r²SCAN+rVV10 predicts that InGa2Te3 (C2/m) has a unit cell volume (24 atoms) of 767.8 Å³.
r²SCAN predicts that Mn23B2C4 (Imm2) has a unit cell volume of 624.7 Å³ and a number of atoms in the cell of 58.
r²SCAN predicts that CoIr (P-6m2) has a unit cell volume of 25.78 Å³ and a number of formula units Z of 1.
r²SCAN predicts that Zr5Ta3C4 (Cm) has a unit cell volume (24 atoms) of 381.1 Å³ and a volume per atom of 15.88 Å³.
r²SCAN predicts that NaCl-type lanthanum monoselenide has a unit cell volume (Z = 4) of 227.7 Å³.
r²SCAN+rVV10 predicts that Ag6CdBr8 (Fm-3m) has a unit cell volume of 1499 Å³ and a number of atoms in the cell of 60.
rVV10 predicts that Sb2Se2Te (R-3m) has a unit cell volume (hexagonal axes, 15 atoms) of 450.3 Å³.
PET-OMAD-S (machine-learned potential) predicts that RbZnInAs2 (C2/m) has a unit cell volume of 569.9 Å³, a number of formula units Z of 4 and a volume per atom of 28.49 Å³.
SevenNet-0 (machine-learned potential) predicts that Hf2FeIr (Fm-3m) has a unit cell volume (Z = 4) of 267.6 Å³ and a volume per atom of 16.72 Å³.
r²SCAN gives Pt3Ge (I4/mcm) a unit cell volume of 244.3 Å³ and a number of formula units Z of 4.
r²SCAN predicts that La3MnWO6S3 (P63/m) has a unit cell volume of 430.9 Å³ and a number of atoms in the cell of 28.
MACE-MPA-0 (machine-learned potential) predicts that Si6C4SnGe (P1) has a unit cell volume of 168.4 Å³ and a number of formula units Z of 1.